r2SCAN+rVV10 gives Ag5Cl7 (P-1) an electrons per atom (filled shells, Ag 4d) of 9.7, a band centre from the Fermi level (filled shells, Ag 4d) of -2.70 eV, an electrons per atom (filled shells, Cl 3p) of 5.5 and a band centre from the Fermi level (filled shells, Cl 3p) of -3.06 eV.
r2SCAN predicts that Tc$_2$GdP$_2$ (No. 139) has an electrons per atom (filled shells, P 3p) of 3.4 and a band centre from the Fermi level (filled shells, P 3p) of -4.89 eV.
r2SCAN predicts that GaBiGeO$_5$ (No. 15) has an electrons per atom (filled shells, Ga 4p) of 0.7, a band centre from the valence band top (filled shells, Ga 4p) of -4.06 eV, an electrons per atom (filled shells, Ge 4s) of 0.6, a band centre from the valence band top (filled shells, Ge 4s) of -7.23 eV, an electrons per atom (filled shells, Ge 4p) of 1.0 and a band centre from the valence band top (filled shells, Ge 4p) of -4.26 eV.
r2SCAN+rVV10 gives YLaSb$_2$ (No. 166) an electrons per atom (filled shells, La 5d) of 2.0, an electrons per atom (filled shells, La 4f) of 0.2, a band centre from the Fermi level (filled shells, La 4f) of -1.32 eV, an electrons per atom (filled shells, Y 4d) of 1.9, an electrons per atom (filled shells, Sb 5s) of 1.5 and a band centre from the Fermi level (filled shells, Sb 5s) of -8.75 eV.